With SevenNet-0 (machine-learned potential), we obtain for tetragonal tin(IV) sulfide (space group #87) a cell volume V of 677.3 Å³, a number of formula units Z of 8 and a volume per atom of 28.22 Å³.

With r²SCAN+rVV10, we obtain for rhombohedral Pt<sub>2</sub>Se<sub>3</sub> (space group #166) a unit cell volume (hexagonal axes, 30 atoms) of 610.2 Å³.

With DFT-LDA, we obtain for AgSF6 (space group Fm-3m) a volume of the conventional unit cell of 511.5 Å³ and a number of atoms in the cell of 32.

Calculations on tetragonal Y<sub>2</sub>Zn<sub>2</sub>AsSbO<sub>2</sub> (space group #99) with r²SCAN+rVV10 yield a cell volume V of 144.6 Å³ and a number of atoms in the cell of 8.

Calculations on trigonal Nb<sub>4</sub>Ge<sub>2</sub>BC (space group #149) with r²SCAN yield a unit cell volume of 350.0 Å³ and a number of atoms in the cell of 24.

Calculations on Si3C (space group Imm2) with GGA-PBEsol yield a volume of the unit cell (Z = 4) of 235.9 Å³.

Calculations on cubic ordered RuSn<sub>0.0625</sub>Si<sub>0.9375</sub> (space group #225) with r²SCAN yield a unit-cell volume (128 atoms) of 1619 Å³.

With HSE, we obtain for monoclinic Ni<sub>3</sub>Ag<sub>2</sub>Cu<sub>2</sub> (space group #12) (remark: doubtful: it relaxed to a cell whose proportions differ from the given one's by over 8%) a unit cell volume (Z = 2) of 192.7 Å³.

Calculations on orthorhombic RhCu<sub>3</sub> (space group #65) with GGA-PBE yield a cell volume of 100.8 Å³ and a number of formula units Z of 2.

With DFT-LDA, we obtain for cubic Li<sub>2</sub>PdIn (space group #216) a cell volume of 241.8 Å³ and a number of formula units Z of 4.

Calculations on zinc-blende indium(III) nitride with HSEsol yield a cell volume V (Z = 4) of 121.0 Å³.

Calculations on Ag2HOCl (space group P4mm) with rVV10 yield a volume of the unit cell (Z = 1) of 77.93 Å³.

With GGA-PBEsol, we obtain for tetragonal Al<sub>2</sub>Se<sub>5</sub> (space group #87) a unit-cell volume of 330.9 Å³ and a number of formula units Z of 2.

Calculations on FeAlSn (space group I4mm) with GGA-PBEsol yield a volume of the conventional unit cell of 91.37 Å³ and a number of atoms in the cell of 6.

Calculations on triclinic Rb<sub>2</sub>LuGaBr<sub>5</sub>Cl (space group #1) with HSE yield a cell volume (10 atoms) of 364.7 Å³.

With r²SCAN, we obtain for tetragonal hafnium monosulfide (space group #129) a volume of the unit cell of 70.16 Å³, a number of atoms in the cell of 4 and a volume per atom of 17.54 Å³.

With r²SCAN, we obtain for tetragonal Cs<sub>2</sub>CdGeBr<sub>6</sub> (space group #99) a unit cell volume of 346.1 Å³ and a number of formula units Z of 1.

Calculations on BaSiCO (space group P3m1) with SevenNet-l3i5 (machine-learned potential) yield a unit cell volume of 77.46 Å³ and a number of atoms in the cell of 4.

Calculations on orthorhombic Sr<sub>8</sub>Cu<sub>3</sub>In<sub>4</sub>N<sub>5</sub> (space group #71) with r²SCAN yield a unit-cell volume (40 atoms) of 896.8 Å³.

Calculations on tetragonal Al<sub>2</sub>TeSe<sub>2</sub> (space group #109) with r²SCAN+rVV10 yield a volume of the conventional unit cell of 564.0 Å³, a number of atoms in the cell of 20 and a volume per atom of 28.20 Å³.

Calculations on monoclinic Ti2HfYN4 (space group P2/m) with PET-OMat-S (machine-learned potential) yield a unit cell volume (Z = 1) of 90.08 Å³.

Calculations on orthorhombic Ti<sub>2</sub>Pt<sub>3</sub> (space group #63) with EAM (force field) yield a volume of the unit cell (20 atoms) of 319.0 Å³ and a volume per atom of 15.95 Å³.

Calculations on orthorhombic Li<sub>9</sub>Bi<sub>2</sub>Sb (space group #71) with BLYP yield a unit cell volume of 463.2 Å³, a number of atoms in the cell of 24 and a volume per atom of 19.30 Å³.

With r²SCAN, we obtain for rhombohedral ordered Hg<sub>0.8</sub>Zn<sub>0.2</sub>Se<sub>0.2</sub>Te<sub>0.8</sub> (space group #160) a volume of the conventional unit cell (hexagonal axes, 30 atoms) of 986.4 Å³.

Calculations on tetragonal ScNb<sub>2</sub>O<sub>6</sub> (space group #136) with r²SCAN yield a conventional cell volume of 213.8 Å³ and a number of atoms in the cell of 18.

Calculations on C2GeSi (space group C2/m) with GFN1-xTB (tight binding) yield a cell volume V of 188.0 Å³, a number of formula units Z of 4 and a volume per atom of 11.75 Å³.

Calculations on trigonal praseodymium oxysulfide (space group #164) with GGA-PBEsol yield a unit cell volume of 87.25 Å³ and a number of formula units Z of 1.

Calculations on CdCl2-type nickel(II) chloride with DFT-LDA yield a cell volume V (hexagonal axes, 9 atoms) of 162.7 Å³ and a volume per atom of 18.07 Å³.

With SevenNet-0 (machine-learned potential), we obtain for TaWMoP3 (space group R3) a unit cell volume (hexagonal axes) of 269.2 Å³ and a number of formula units Z of 3.

Calculations on HfZrTaTe6 (space group Cm) with HSE06+D3(BJ) yield a unit-cell volume of 475.5 Å³ and a number of atoms in the cell of 18.

Calculations on orthorhombic ordered Ta<sub>0.5</sub>Nb<sub>0.5</sub>N (space group #59) with r²SCAN+rVV10 yield a unit cell volume of 85.37 Å³ and a number of atoms in the cell of 8.

Calculations on Zn16Ge15SiO48 (space group R3) with r²SCANh yield a unit cell volume (hexagonal axes, 240 atoms) of 2330 Å³.